DFT results

| compound | symmetry | case | theory | remark | result |
|---|---|---|---|---|---|
| zinc-blende gallium(III) phosphide | #216 | Si–Si defect pair (Si$_{Ga}$–Si$_{Ga}$) | r2SCAN meta-GGA | - | E(+/2+) - E$_{VBM}$ 1.39 eV; E(0/+) - E$_{VBM}$ 1.73 eV |
| W$_3$Si$_5$C$_8$ | #6 | P at the C position (P$_{C}$) (site 7 of 8), on 1 of 16 sublattice sites | r2SCAN meta-GGA | - | energy of substitution 0.1 eV |
| Nb8Au | I4/mmm | - | SevenNet-0 (machine-learned potential) | - | bulk modulus K 174 GPa |
| RhPdZnIn | #47 | - | r2SCAN meta-GGA | - | Rh 4d PDOS at E$_F$ (states/eV/Rh atom) 0.35; Pd 4d PDOS at E$_F$ (states/eV/Pd atom) 0.084; Zn 3d PDOS at E$_F$ (states/eV/Zn atom) 0.006; In 5s PDOS at E$_F$ (states/eV/In atom) 0.044; In 5p PDOS at E$_F$ (states/eV/In atom) 0.22 |
| ordered Rb$_{0.5}$K$_{2.5}$P | #156 | - | PET-OMat-S+D3(BJ) (machine-learned potential) | - | minimum optical phonon frequency ω$_{min}$ at the Γ point (imaginary modes negative) 52.68 cm-1 |
| Y$_2$Pt | #62 | (100) slab, terminated by Y over Y and Pt | r2SCAN meta-GGA | - | isotropic surface stress f (tensile positive) 2.1 N/m |
| MgPd$_8$Al$_2$ | #71 | - | r2SCAN meta-GGA | - | electronic DOS at the Fermi energy 0.30 per eV per atom |
| AgH$_7$C$_5$O$_2$ | #14 | - | r²SCAN+rVV10 | - | crystal density 2.64 g/cm^3; energy relative to the most stable decomposition products 188 meV per atom; cohesive energy 4.55 eV per atom |
| YRh4ZnGa2 | P4/mmm | - | r2SCAN meta-GGA | - | rigidity modulus 72.1 GPa; Young modulus 190 GPa; ν 0.32; crystal density 9.85 g/cm^3; B 174 GPa; universal anisotropy 0.04 |
| Sc$_2$NbZn | #123 | - | r2SCAN meta-GGA | - | electronic DOS at the Fermi energy 0.79 per eV per atom |
| Ga$_4$GeSe$_4$ | #205 | (111) slab | r2SCAN meta-GGA | - | E$_{surf}$ 0.5 J/m² |
| MgRhAuZn | #47 | - | r2SCAN meta-GGA | - | interband part of Im ε(ω) at a photon energy of 3 eV 13; interband part of Im ε(ω) at a photon energy of 5 eV 5.5 |
| CsSnGaF$_6$ | #1 | -3.6% [001] uniaxial strain | DFT (PBEsol) | - | mean atomic volume 18 Å³/atom |
| Al$_4$NP$_2$Sb | #115 | - | HSE06 hybrid DFT | - | C33 118.9 GPa; C44 56.09 GPa; ν$_{VRH}$ 0.276; empirically estimated Vickers hardness 7.489 GPa; aggregate compressional wave velocity V$_P$ 6.924 km s⁻¹; transverse sound velocity v$_t$ of the polycrystalline aggregate 3.854 km s⁻¹ |
| As$_5$Te$_7$I | #8 | (10-1) slab, terminated by I over Te, from the bulk band edges | r²SCAN+rVV10 | - | E$_{vac}$ − E$_{VBM}$ 4.8 eV |
| Ca$_6$ZrS$_8$ | #225 | hole carriers | HSE06+SOC | - | maximum power factor divided by relaxation time at 300 K 9.6 ×10¹⁰ W/(m K² s); maximum power factor divided by relaxation time at 600 K 27 ×10¹⁰ W/(m K² s); maximum power factor divided by relaxation time at 900 K 39 ×10¹⁰ W/(m K² s) |
| In$_3$Ga$_2$AlP$_6$ | #6 | P = 1.5 GPa | GLLB-SC | - | reciprocal of the direction-averaged inverse hole effective mass 0.288 m_e |
| MgV2O4 | Cm | - | r²SCAN+U | - | elastic stiffness constant C$_{46}$ 22.5 GPa |
| SrAgGa2 | R-3m | - | r2SCAN meta-GGA | - | Sr 4d PDOS at E$_F$ (states/eV/Sr atom) 0.47; Ag 4d PDOS at E$_F$ (states/eV/Ag atom) 0.074; Ga 4s PDOS at E$_F$ (states/eV/Ga atom) 0.045; Ga 4p PDOS at E$_F$ (states/eV/Ga atom) 0.52 |
| MgSO4 | Cmcm | O vacancy, site 8g at 0.23 0.46 0.25 | DD-RSH-CAM | further charges may be stable | E(+/2+) - E$_{VBM}$ 2.19 eV; E$_{CBM}$ - E(+/2+) 8.51 eV; E(0/+) - E$_{VBM}$ 3.74 eV; E$_{CBM}$ - E(0/+) 6.97 eV |
| Tl$_2$Cr$_3$S$_6$ | #12 | - | r2SCAN meta-GGA | - | plasma frequency ω$_p$ 1.59 eV; Fermi-surface rms average of v$_F$ 3.97 ×10⁵ m/s; product of electrical resistivity ρ and carrier mean free path λ 80.9 ×10⁻¹⁶ Ω m²; minimum plasma frequency 1.44 eV; maximum plasma frequency 1.84 eV; product of bulk resistivity and mean free path (ρ$_{0λ}$) along the optimal axis 65.0 ×10⁻¹⁶ Ω m² |
| W$_3$Se$_3$S$_2$Te | #8 | strained +2.25% in shear between [100] and [010] | rev-vdW-DF2 | - | strong-absorption onset (α = 10 μm⁻¹) 1.734 eV; optical reflectivity at a wavelength of 589 nm 44.18 %; index of refraction at 589 nm 4.751; extinction coefficient k at 589 nm 0.987; index of refraction at 193 nm 1.776; extinction coefficient k at 193 nm 2.380 |
| C$_8$H$_6$Br$_2$O$_4$ | #14 | - | r²SCAN+rVV10 | - | electron mass parallel to the b-axis 2.2 m_e; electron effective mass m$_e$* along the c direction 5.3 m_e |
| Cu$_2$HgGeTe$_2$S$_2$ | #42 | - | r2SCAN meta-GGA | - | rigidity modulus 22 GPa; Young modulus 58 GPa |
| Ag$_3$ZrSe$_4$ | #7 | - | PET-OMat-S (machine-learned potential) | - | Hill shear modulus 4.22 GPa; isotropic Young's modulus in the Voigt–Reuss–Hill (VRH) scheme 11.97 GPa; maximum zone-centre phonon frequency ω$_{max}$ of the modelled cell 260.2 cm-1; ΔE relative to the Fmm2 configuration 22.40 meV per atom; ν$_{VRH}$ 0.418; aggregate compressional wave velocity V$_P$ 2.363 km s⁻¹ |
| tetragonal BaWO$_4$(001)/tetragonal PbTiO$_3$(100) interface | - | - | r²SCAN+rVV10 with HSE06 band edges | - | valence-band edge of BaWO$_4$ above that of PbTiO$_3$ -2.30 eV; conduction-band edge of BaWO$_4$ above that of PbTiO$_3$ 1.06 eV |
| As3CdMgPPbSi | P1 | - | LAK | - | mean atomic volume 27 Å³/atom |
| NiMnCr2O6 | R3 | - | r²SCAN+U | - | computed direct band gap 1.73 eV |
| ZrNi6Al | P4/mmm | - | r2SCAN meta-GGA | - | resistivity ρ at 300 K 18 μΩ-cm |
| Y$_5$Co$_2$Sb | #69 | - | r2SCAN meta-GGA | - | bulk modulus K 61 GPa |
| K$_2$Ni$_3$Se$_4$ | #69 | - | r²SCAN shifted to the HSE06 gap | - | computed onset–gap separation (E$_{onset}$ − E$_{gap}$) 0.47 eV; direct-transition absorption onset at α = 10 × 10⁴ cm⁻¹ 2.48 eV; coefficient of direct absorption for 589 nm light 1.2 per μm; ideal solar cell efficiency for a 0.5 μm thick absorber with direct absorption only 16.1 % |
| Cu$_3$AsSe$_2$S$_2$ | #42 | conduction electrons | r²SCAN+SOC | The undoped crystal's own electrons and holes change the coefficient by 10 μV/K or more up to 10²⁰ per cm³ at 300 K, up to 10²¹ at 600 K and up to 10²¹ at 900 K, and the second set's often at heavier doping and lower temperature too. Those values, of which some even have their sign reversed, hang on the overlap, and on giving electrons and holes the same relaxation time. r2SCAN can close a real gap | S at carrier concentration 1e+18 cm⁻³ and T = 300 K 29 μV/K; S at carrier concentration 1e+19 cm⁻³ and T = 300 K 29 μV/K; S at carrier concentration 1e+20 cm⁻³ and T = 300 K 25 μV/K; S at carrier concentration 1e+21 cm⁻³ and T = 300 K -22 μV/K |